Compound; Space group; Case; Method; Frequency at 50% cumulative lattice thermal conductivity [cm⁻¹]; Frequency at 90% cumulative lattice thermal conductivity [cm⁻¹]
strontium manganese trioxide; Pm3̄m; T = 300 K; r²SCAN+U; 147; 364
BiCu₂O₂(PO₄); Pnma; T = 300 K; r2SCAN; 55; 248
Cu₄TiTe₄; I4̄2m; T = 600 K; r2SCAN; 28; 60
CuMg₂InSe₄; Cm; T = 300 K; r²SCAN+rVV10; 32; 84
BaTb₂O₄; Pnma; T = 600 K; r2SCAN; 56; 134
BaSr₃S₄; Cmmm; T = 300 K; r²SCAN+rVV10; 47; 127
SrAlH5; Pbcm; at 300 K; r2SCAN; 62; 232
MgTe₆O₁₃; R3̄; T = 600 K; r2SCAN; 34; 162